r2SCAN+rVV10 run on Ti16N17 (I4/m) finished: heat of formation = -2.0 eV atom⁻¹
r2SCAN meta-GGA run on LuVS4 (C2/c) finished: heat of formation = -1.3 eV atom⁻¹
r2SCAN meta-GGA run on Ga5 Y1 (Cmmm) finished: heat of formation = -0.3 eV atom⁻¹
r2SCAN+D4+SOC run on Au1 Cd1 Rb1 S2 (Pcca) (remark: doubtful: it includes the strain energy of another functional's geometry) finished: heat of formation = -0.9 eV atom⁻¹
SG4 run on InGa3Sb4 (P-43m) finished: heat of formation = 0.0 eV atom⁻¹
r2SCAN+rVV10 run on ordered SnSb₀.₅As₁.₅ (Imm2) finished: heat of formation = 0.0 eV atom⁻¹
r2SCAN+rVV10 run on Ba2YAlS5 (Cmc21) finished: heat of formation = -2.2 eV atom⁻¹
r2SCAN meta-GGA run on Zr4Ti3 (P63/m) finished: heat of formation = 0.1 eV atom⁻¹
r2SCAN meta-GGA run on Cu2 F7 Na1 Tl2 (I4/mmm) finished: heat of formation = -2.0 eV atom⁻¹
r2SCAN meta-GGA run on SrAu3Sn2 (C2/m) finished: heat of formation = -0.5 eV atom⁻¹
r2SCAN meta-GGA run on Ba1 La1 Mn1 S4 (Cmcm) finished: heat of formation = -1.9 eV atom⁻¹
r2SCAN+U run on Li4 O16 Sn3 V5 (P1) finished: heat of formation = -2.3 eV atom⁻¹